First-principles data

Within GGA-PBEsol, Ag2In3 (space group P-3m1) is found to have a frequency of the lowest Γ-point optical mode (negative values denote imaginary frequencies) of 53.11 cm^-1.
BAl2As3 (space group Imm2) was studied in GGA-PBEsol, where its frequency of the lowest Γ-point optical mode (negative values denote imaginary frequencies) equals 88.78 cm^-1, its Tr(κ_L)/3 at room temperature equals 53.04 W/m-K and its isotopically pure lattice thermal conductivity κ_pure at room temperature, averaged over x, y and z equals 53.19 W/m-K.
SnGeSTe (space group R3m) (-2.4% biaxial strain in the (0001) plane) was studied in CHGNet 0.3.0 (machine-learned potential), where its frequency of the lowest Γ-point optical mode (negative values denote imaginary frequencies) equals -49.29 cm^-1.
Hg2SSe (space group P3m1) was studied in GGA-PBEsol, where its frequency of the lowest Γ-point optical mode (negative values denote imaginary frequencies) equals 21.03 cm^-1.
WMoCSi (space group Pmm2) was studied in SevenNet-0 (machine-learned potential) (remark: doubtful: it relaxed to a cell whose proportions differ from the given one's by over 8%), where its frequency of the lowest Γ-point optical mode (negative values denote imaginary frequencies) equals 101.7 cm^-1.
Within PET-MAD-S 1.6 (machine-learned potential), TaSiB2 (space group R-3m) is found to have a frequency of the lowest Γ-point optical mode (negative values denote imaginary frequencies) of 154.7 cm^-1.
cuprite Cu2O (uniaxial strain ε = +1% along [001]) was studied in rigid-ion Morse (force field), where its frequency of the lowest Γ-point optical mode (negative values denote imaginary frequencies) equals -35.20 cm^-1.
ordered AlAs0.75Sb0.25 (space group I-42m) was studied in GFN1-xTB (tight binding), where its frequency of the lowest Γ-point optical mode (negative values denote imaginary frequencies) equals 22.91 cm^-1.